* BaPtAuGe<sub>2</sub> (I-4m2): GGA-PBEsol volume of the unit cell (10 atoms) 217.3 Å³
* stannite CZGeS (I-42m, no. 121): vdW-DF-C09 cell volume (Z = 2) 299.0 Å³, volume per atom 18.69 Å³
* rock-salt ZrC (Fm-3m): PET-OMat (a learned potential that was trained on PBE), at its own relaxed structure and not DFT's unit cell volume 104.5 Å³, number of formula units Z 4, volume per atom 13.06 Å³
* CaBeAsF (P4/nmm): r²SCAN volume of the conventional unit cell 124.1 Å³, number of atoms in the cell 8
* LiNb<sub>4</sub>S<sub>8</sub> (R3m): r²SCAN volume of the conventional unit cell (hexagonal axes) 757.0 Å³, number of formula units Z 3
* SrPd (R-3m): HSE06 conventional cell volume (hexagonal axes) 417.0 Å³, number of atoms in the cell 12
* ZrWTe<sub>8</sub> (P422): GGA-PBE cell volume (10 atoms) 306.9 Å³, volume per atom 30.69 Å³
* BiSeI (Pnma): LAK unit-cell volume (12 atoms) 446.9 Å³
* MgSb<sub>2</sub>O<sub>6</sub> (P-31m): r²SCAN volume of the conventional unit cell 105.0 Å³, number of formula units Z 1, volume per atom 11.67 Å³
* La<sub>4</sub>C<sub>7</sub> (P2<sub>1</sub>/c): r²SCAN unit cell volume 774.4 Å³, number of atoms in the cell 44, volume per atom 17.60 Å³
* Mg2SeTe (R-3m): GGA-PBEsol unit cell volume (hexagonal axes, 12 atoms) 275.4 Å³, volume per atom 22.95 Å³
* ReNb<sub>2</sub>WSe<sub>8</sub> (Pmm2): rVV10 volume of the conventional unit cell (12 atoms) 262.6 Å³
* CsLaNi4As4 (C2/m): r²SCAN unit cell volume (20 atoms) 393.0 Å³
* BaSrAlGa7 (Cm): MACE-MPA-0 (machine-learned potential) conventional cell volume 449.2 Å³, number of atoms in the cell 20, volume per atom 22.46 Å³
* MgHf<sub>4</sub>InC<sub>2</sub> (P-6m2): r²SCAN unit-cell volume (Z = 1) 143.3 Å³
* Gd<sub>3</sub>Ir<sub>7</sub>B<sub>2</sub> (R-3m): r²SCAN conventional cell volume (hexagonal axes) 570.2 Å³, number of atoms in the cell 36
* In<sub>2</sub>Ta<sub>3</sub>Cl<sub>9</sub> (C2/m): r2SCAN+rVV10 volume of the conventional unit cell (56 atoms) 1385 Å³
* GaNb<sub>3</sub>O<sub>9</sub> (Pmc2<sub>1</sub>): HSE06 volume of the conventional unit cell 313.0 Å³, number of atoms in the cell 26
* VCu (Pm-3m): HSE06 conventional cell volume 25.38 Å³, number of formula units Z 1
* Zn<sub>35</sub>Pd<sub>2</sub>O<sub>39</sub> (P3): HSE06 cell volume V 892.2 Å³, number of atoms in the cell 76, volume per atom 11.74 Å³
* Ga<sub>5</sub>NAs<sub>4</sub> (R3m): GFN1-xTB (tight binding) unit cell volume (hexagonal axes, 30 atoms) 651.2 Å³, volume per atom 21.71 Å³
* SiMoO5 (C2/c): HSE06 cell volume V (28 atoms) 356.2 Å³, volume per atom 12.72 Å³
* ScIn<sub>3</sub>Bi<sub>2</sub>O<sub>4</sub> (Amm2): SevenNet-0 (machine-learned potential) volume of the unit cell 394.5 Å³, number of formula units Z 2
* SrCuBe<sub>2</sub>F<sub>8</sub> (C2/m): r²SCAN volume of the unit cell 299.3 Å³, number of formula units Z 2
* Mg<sub>2</sub>ZnAl<sub>2</sub> (P2/m): LDA cell volume V 87.62 Å³, number of atoms in the cell 5
* Sn<sub>3</sub>As<sub>4</sub> (I-43d): rev-vdW-DF2 unit-cell volume (28 atoms) 800.4 Å³
* Cu<sub>2</sub>Ni<sub>2</sub>Fe<sub>5</sub>O<sub>12</sub> (C2/m): r²SCAN volume of the conventional unit cell 857.6 Å³, number of atoms in the cell 84
* Ni<sub>3</sub>PtAs<sub>8</sub> (R-3): r²SCAN cell volume (hexagonal axes, Z = 3) 591.8 Å³
* Cm<sub>2</sub>MoO<sub>6</sub> (P2<sub>1</sub>2<sub>1</sub>2<sub>1</sub>): r2SCAN+U volume of the conventional unit cell 491.8 Å³, number of atoms in the cell 36
* Mn<sub>2</sub>CuSb<sub>2</sub> (P-6m2): r2SCAN+rVV10 unit cell volume (Z = 1) 95.45 Å³
* Mn<sub>2</sub>Co<sub>3</sub>Si (P6<sub>3</sub>/mmc): r²SCAN cell volume (Z = 2) 146.0 Å³
* La3Cu28GeO48 (Cm): r2SCAN+U cell volume (Z = 2) 1554 Å³, volume per atom 9.710 Å³